Calculated properties

| Formula | Symmetry | Method | Result | observed |
|---|---|---|---|---|
| W2Ge | I4/mcm, No. 140 | r²SCAN | volume per atom 15.3 A^3/atom | - |
| HgV2O6 | C2/m | r2SCAN+D4 | minimum optical vibrational frequency 80 cm-1; maximum phonon frequency ω_max at Γ (with NAC) 998 cm-1; total width Δω of the hyperbolic spectral ranges 664 cm-1; wavenumber of the lowest infrared-active vibration 80 cm-1 | - |
| AlSiTe3 | P-31m, No. 162 | r2SCAN+D4 | minimum splitting between the top two valence bands near the VBM 0.00 eV; smallest principal effective mass of holes 0.41 mₑ; m_h* along the heaviest direction 1.90 mₑ; energy separation between the highest and second-highest valence bands at the VBM k-point 0.21 eV; average in-plane hole effective mass 0.41 mₑ | - |
| TlPbI3 | Cmcm, No. 63 | r2SCAN+rVV10 | theoretical density 6.48 g/cm^3; formation energy with respect to competing phases -1 meV per atom; cohesive energy of the solid 2.70 eV per atom | density = 6.6 g/cm³ (measured density) |